DFT results

Zr4IrCu in Cmmm / rev-vdW-DF2 / density of states within about 0.2 eV of the Fermi level: 0.537 states/eV per atom
La3Ni2In3 in C2/m, No. 12 / DFT-r2SCAN / nearest neighbours (La–Ni): 2.64 Å / nearest neighbours (Ni–In): 2.64 Å / nearest neighbours (La–In): 3.32 Å
FeTi3Sn2(PO4)6 in P1, No. 1 / r2SCAN+U / formation energy: -2.58 eV/atom
MgTa2O6 in P42/mnm, self-trapped electron / DFT-r2SCAN / trapping energy: 0.30 eV / level below conduction band: 1.51 eV / distortion energy: 1.21 eV
BiInSe3 in Cmc21, No. 36 / r2SCAN and r2SCAN+rVV10 (remark: signs depend on the cell's orientation) / electrons' part of the Pockels coefficient (r33): 1.16 pm/V / electrons' part of the Pockels coefficient (r23): 0.97 pm/V / electrons' part of the Pockels coefficient (r13): -0.09 pm/V / electrons' part of the Pockels coefficient (r51): -0.10 pm/V / electrons' part of the Pockels coefficient (r42): 0.76 pm/V
Ca(111)/Si-terminated CoSi(111) / r2SCAN+rVV10 / spacing: 1.47 Å
Ca3Ag4Ge4 (001) in Immm, No. 71, terminated by CaGe2 over Ca / DFT-r2SCAN / work function: 3.90 eV
TbPt2Sn (10-10) in P63/mmc, No. 194, terminated by a half-occupied layer of Sn over TbPt2 / DFT-r2SCAN / work function: 4.07 eV
LaNi2 in I41/amd / DFT-r2SCAN / mean interband ε2 from 800 to 2500 nm: 32
Fe4B3 in C2/c, No. 15, shear strain of +1.5% between the [001] and [010] directions / DFT (LDA) / net magnetic moment: 0.95 μB/atom
Ni2GeTe in Pmmn, No. 59 / DFT-r2SCAN / absorption of a small sphere in water (400 to 700 nm): 20 μm²/μm³ / absorption of a small sphere in water (700 to 1350 nm): 4.4 μm²/μm³
Nb6GaGe in Pm-3 / DFT-r2SCAN / states at the Fermi level: 1.47 per eV per atom